Task: estimate the DFT-r2SCAN result for Na2EuSiO4 (space group I-42m).
Answer: closest Si–O contact distance 1.65 Å, closest Na–O contact distance 2.21 Å and closest Eu–O contact distance 2.68 Å